DFT results

Formula, Symmetry, System, Method, Remark, Result, observed
tetragonal perovskite TiPbO3, -, -, DFT-PBEsol, doubtful: two programs disagree under PBEsol, bulk elastic modulus 82 GPa, "bulk modulus = 88 GPa (tetragonal perovskite, single crystal, Brillouin light scattering)"
Ni50B33W17 glass, -, -, DFT (r2SCAN), a learned potential made the glass; this method failed its lab check, thermal conductivity at 100 K 1.91 W/(m K); thermal conductivity at 150 K 2.73 W/(m K); thermal conductivity at 200 K 3.49 W/(m K); thermal conductivity at 250 K 4.24 W/(m K); thermal conductivity at 400 K 6.44 W/(m K); thermal conductivity at 500 K 7.90 W/(m K), -
Ba4Sr8Ca, R-3m, -, DFT (r2SCAN), -, number of electrons in occupied 5p states per Ba atom 6.0; occupied Ba 5p band center relative to the Fermi level -14.66 eV, -
Y-Ir-Cd compound Y2Ir2Cd, Immm, -, DFT-PBEsol, -, minimum optical phonon frequency ω_min at the Γ point (imaginary modes negative) 80.65 cm⁻¹; electron-phonon coupling constant λ 0.882; conduction-electron mean free path at 300 K 4.691 nm, -
cesium lithium titanium chloride Cs2LiTiCl6, Immm, -, r2SCAN+U+rVV10, -, Vzz at the Cs nucleus -0.89 ×10²¹ V/m²; EFG asymmetry parameter η at the Cs site 0.46; magnitude of CQ(Cs) 0.074 MHz; highest ν_NQR(Cs) 0.015 MHz; Vzz at the Li nucleus -0.019 ×10²¹ V/m²; EFG asymmetry parameter η at the Li site 0.16, -
SbHCl6, P-1, -, r2SCAN+rVV10, -, DOS effective mass md* of the conduction band 4.4 m_e; conduction band effective density of states Nc at 300 K 2.3e+20 cm^-3; splitting between the lowest and second-lowest conduction bands 2.80 eV; hole effective mass 7.3 m_e; DOS effective mass m*_DOS (holes) 14 m_e; Nv at 300 K 1.3e+21 cm^-3, -
ZrO2-Y2O3 glass (molar ratio 96.4:3.6), -, -, r2SCAN+rVV10, a learned potential made the glass, density 5.55 g cm⁻³, -
barium titanium selenide Ba2TiSe4, I4/mmm, -, r2SCAN+SOC, -, mean density of states in a window of roughly ±0.2 eV centred on EF 0.078 states/eV per atom, -
lanthanum iridium germanide La6Ir3Ge, P21/m, -, DFT (r2SCAN), -, density of states at the Fermi level 0.62 per eV per atom, -
aluminum titanium oxide Al2Ti2O7, C2/m, -, G0W0+BSE, -, lowest direct exciton binding energy 0.930 eV; energy of the lowest optically active exciton 4.583 eV; 589 nm refractive index with excitonic contributions included 2.024, -
SnV4Te8, F-43m, -, r2SCAN+rVV10, -, occupied Te 5s band center relative to the Fermi level -11.26 eV; number of electrons in occupied 5p states per Te atom 4.4; occupied Te 5p band center relative to the Fermi level -2.83 eV, -
Sr2BN2F, Pnma, conduction-band electrons, r2SCAN + spin-orbit coupling, -, maximum PF/τ at 300 K with a Seebeck coefficient of at least 100 μV/K in magnitude 2.8 ×10¹⁰ W/(m K² s), -